| Crystal | Symmetry | Method | Result |
|---|---|---|---|
| Cd5Ti7SnO20 | P1, triclinic | DFT (r2SCAN) | density ρ 5.91 g/cm3; E_hull (compound itself excluded from the hull) 88 meV atom⁻¹; energy of cohesion 5.51 eV atom⁻¹ |
| LiFeF3 | Cc | r2SCAN+U | density ρ 3.72 g/cm3; E_hull (compound itself excluded from the hull) 29 meV atom⁻¹ |
| RhCuZn2 | I4/mmm | DFT (r2SCAN) | density ρ 9.56 g/cm3; energy of cohesion 3.39 eV atom⁻¹; D(EF) 0.25 per eV per atom |
| NaMgBi | P-62m, hexagonal | DFT (r2SCAN) | density ρ 5.14 g/cm3; E_hull (compound itself excluded from the hull) 79 meV atom⁻¹; energy of cohesion 2.15 eV atom⁻¹; D(EF) 0.04 per eV per atom |